NaEuBO<sub>3</sub> (C2/m, #12) | r²SCAN shifted to the HSE06 gap | calculated offset of the absorption onset above the band gap 0.19 eV | direct-transition absorption onset at α = 10 × 10⁴ cm⁻¹ 3.47 eV | direct optical absorption coefficient α at λ = 589 nm 0.00 per μm | η<sub>max</sub> of an ideal 0.5 μm thick solar cell (direct transitions only) 11.7 %
Ba2ScTaS6 (P21/c) | r²SCAN shifted to the HSE06 gap | calculated offset of the absorption onset above the band gap 0.08 eV | direct-transition absorption onset at α = 10 × 10⁴ cm⁻¹ 1.95 eV | direct optical absorption coefficient α at λ = 589 nm 21 per μm | η<sub>max</sub> of an ideal 0.5 μm thick solar cell (direct transitions only) 28.2 %
D-type dierbium trisulfide | r²SCAN shifted to the HSE06 gap (remark: 4f levels left out) | calculated offset of the absorption onset above the band gap 0.78 eV | direct-transition absorption onset at α = 10 × 10⁴ cm⁻¹ 3.64 eV | direct optical absorption coefficient α at λ = 589 nm 0.00 per μm | η<sub>max</sub> of an ideal 0.5 μm thick solar cell (direct transitions only) 4.2 %
Tl3PaPu3Se8 (R-3m) | r²SCAN+rVV10 shifted to the HSE06 gap | calculated offset of the absorption onset above the band gap 0.00 eV | direct-transition absorption onset at α = 10 × 10⁴ cm⁻¹ 2.04 eV | direct optical absorption coefficient α at λ = 589 nm 15 per μm | η<sub>max</sub> of an ideal 0.5 μm thick solar cell (direct transitions only) 17.4 %
Hf<sub>2</sub>CoRhBi<sub>2</sub> (Pm, #6) | r²SCAN shifted to the HSE06 gap | calculated offset of the absorption onset above the band gap 0.20 eV | direct-transition absorption onset at α = 10 × 10⁴ cm⁻¹ 1.81 eV | direct optical absorption coefficient α at λ = 589 nm 16 per μm | η<sub>max</sub> of an ideal 0.5 μm thick solar cell (direct transitions only) 25.7 %
LiUI6 (P-31m) | r²SCAN+rVV10 shifted to the HSE06 gap | calculated offset of the absorption onset above the band gap 0.14 eV | direct-transition absorption onset at α = 10 × 10⁴ cm⁻¹ 2.23 eV | direct optical absorption coefficient α at λ = 589 nm 6.0 per μm | η<sub>max</sub> of an ideal 0.5 μm thick solar cell (direct transitions only) 24.3 %
Rb<sub>2</sub>PbUS<sub>4</sub> (P2/m, #10) | r²SCAN+rVV10 shifted to the HSE06 gap | calculated offset of the absorption onset above the band gap 0.29 eV | direct-transition absorption onset at α = 10 × 10⁴ cm⁻¹ 3.14 eV | direct optical absorption coefficient α at λ = 589 nm 0.00 per μm | η<sub>max</sub> of an ideal 0.5 μm thick solar cell (direct transitions only) 7.0 %
Rb2TaCl4F2 (C2/m) | r²SCAN+rVV10 shifted to the HSE06 gap | calculated offset of the absorption onset above the band gap 0.35 eV | direct-transition absorption onset at α = 10 × 10⁴ cm⁻¹ 2.87 eV | direct optical absorption coefficient α at λ = 589 nm 0.00 per μm | η<sub>max</sub> of an ideal 0.5 μm thick solar cell (direct transitions only) 2.6 %